Compound & Space group & Method & Result \\
\hline
NiPdGaF6 & C2/c & r2SCAN+U & mean atoms-in-molecules (AIM) charge on Ni 1.49 e; mean atoms-in-molecules (AIM) charge on Pd 0.81 e; mean atoms-in-molecules (AIM) charge on Ga 2.19 e; mean atoms-in-molecules (AIM) charge on F -0.75 e \\
Ca$_{3}$GaBi$_{3}$ & Pnma & r2SCAN+rVV10 & mean atoms-in-molecules (AIM) charge on Ca 1.39 e; mean atoms-in-molecules (AIM) charge on Ga 0.04 e; mean atoms-in-molecules (AIM) charge on Bi -1.40 e \\
La6TcI10 & P-1 & r2SCAN+rVV10 & mean atoms-in-molecules (AIM) charge on La 1.51 e; mean atoms-in-molecules (AIM) charge on Tc -2.21 e; mean atoms-in-molecules (AIM) charge on I -0.69 e \\
Pb$_{3}$(B$_{3}$O$_{7}$)(NO$_{3}$) & Pnma & r2SCAN meta-GGA & mean atoms-in-molecules (AIM) charge on Pb 1.44 e; mean atoms-in-molecules (AIM) charge on B 2.43 e; mean atoms-in-molecules (AIM) charge on N 0.86 e; mean atoms-in-molecules (AIM) charge on O -1.25 e \\